First-principles data

Calculations on a C<sub>Al</sub> center in TiSi2-type RuAl<sub>2</sub> with r2SCAN with HSE06 band edges (remark: further charges may be stable) yield a (-1/-2) charge transition level above the VBM of 0.37 eV and a (-1/-2) charge transition level below the CBM of 0.22 eV.

With r2SCAN+rVV10, we obtain for Fr2MnVS4 in C2/c a valence-band separation E<sub>v1</sub> − E<sub>v2</sub> within the VBM spin channel of 0.53 eV.

With r2SCAN + SOC, we obtain for electrons in rhombohedral Sc<sub>6</sub>TeO<sub>12</sub> in R-3 a Seebeck coefficient at 600 K and a carrier concentration of 1e+18 cm⁻³ of -720 μV K⁻¹, a Seebeck coefficient at 600 K and a carrier concentration of 1e+19 cm⁻³ of -522 μV K⁻¹, a Seebeck coefficient at 600 K and a carrier concentration of 1e+20 cm⁻³ of -325 μV K⁻¹ and a Seebeck coefficient at 600 K and a carrier concentration of 1e+21 cm⁻³ of -140 μV K⁻¹.

With DFT-r2SCAN, we obtain for a self-trapped electron in hexagonal AgCuGa<sub>2</sub>O<sub>4</sub> in P-6m2 (remark: no self-trapped carrier was found) a self-trapping energy E<sub>ST</sub> of 0.00 eV.

Calculations on Ra2CdReO6 in Fm-3m with DFT-HSE06 yield a computed electronic band gap of 1.3 eV.

Calculations on Rb4Hg2O in C2/m with DFT-r2SCAN yield a 450 nm reflectance of 18 %, a 550 nm reflectance of 21 %, a 633 nm reflectance of 26 % and a 650 nm reflectance of 27 %.

With r2SCAN shifted to the HSE06 gap, we obtain for orthorhombic La<sub>2</sub>MnO<sub>2</sub>Se<sub>2</sub> in Cmc2<sub>1</sub> a RI at 589 nm (along a) of 2.57, an index of refraction for b-polarized light (589 nm) of 2.64 and a n (E ∥ c, λ = 589 nm) of 2.48.

With DFT-r2SCAN, we obtain for NbIr in Pmma a free-carrier plasma frequency of 5.59 eV, a √⟨v_F²⟩ of 5.05 ×10⁵ m/s, a ρλ of 8.47 ×10⁻¹⁶ Ω m², a ħω_p,min of 4.64 eV, a max. plasma freq. of 6.25 eV and a resistivity × MFP along the best axis of 6.64 ×10⁻¹⁶ Ω m².

With DFT-r2SCAN, we obtain for orthorhombic SrCuScSe<sub>2</sub>S in Cmcm a wavenumber ν̃ of the most intense IR line of 168 cm^-1, a maximum IR mode intensity of 689 km/mol, a combined IR intensity of all vibrational modes of 2361 km/mol and a largest ω<sub>LO</sub> among the polar modes of 309 cm^-1.

With DFT-r2SCAN, we obtain for orthorhombic ordered AgGe<sub>0.5</sub>Si<sub>0.5</sub>S<sub>2</sub> in Pmn2<sub>1</sub> an EFG tensor eigenvalue V<sub>zz</sub> for Ag of 4.47 ×10²¹ V/m², an EFG asymmetry parameter η at the Ag site of 0.85, an EFG tensor eigenvalue V<sub>zz</sub> for Ge of -8.54 ×10²¹ V/m², an EFG asymmetry parameter η at the Ge site of 0.47, a magnitude of the Ge quadrupole coupling constant of 40.5 MHz and a highest zero-field quadrupole resonance frequency of the Ge nuclei of 6.62 MHz.

With DFT-r2SCAN, we obtain for monoclinic LaHSe<sub>2</sub> in P2<sub>1</sub>/m (in the LaHS<sub>2</sub> lattice) a frequency of the lowest Γ-point optical mode (negative values denote imaginary frequencies) of 51.72 cm^-1, a relative permittivity ε<sub>r</sub> (electronic contribution, averaged over directions) of 6.275 and an isotropically averaged refractive index n(λ → ∞) of 2.505.

Calculations on orthorhombic PtSiSb in Pbca with HSE06+D3 yield an enthalpy of formation of -0.6 eV per atom.

Calculations on hexagonal Ca<sub>2</sub>Zn<sub>6</sub>Si<sub>3</sub> in P-62m with DFT-r2SCAN yield an unscreened Drude plasma energy of 3.14 eV, a minimum unscreened plasma energy over polarizations of 2.27 eV, a lowest plasmon excitation energy of 13.63 eV, an interband transition threshold of 0.38 eV, a percentage of solar radiation absorbed by an opaque slab of 51 % and a light transmittance τ<sub>v</sub> of a 10 nm layer of 18 %.

Calculations on BaPb4Te2S3 in Imm2 with MS1 yield an electron band mass of 0.22 m0.

With HSE06 + SOC, we obtain for monoclinic Ba<sub>5</sub>Bi<sub>2</sub>O<sub>2</sub> in C2/m a ratio of electrical conductivity to relaxation time at 600 K without doping of 0.00014 ×10¹⁸ per Ω m s and a ratio of electrical conductivity to relaxation time at 900 K without doping of 0.0095 ×10¹⁸ per Ω m s.

Calculations on cubic CeSn<sub>3</sub> in Pm-3m with RPBE yield an incompressibility of 54 GPa. Experimentally, it has a bulk modulus of 54 GPa.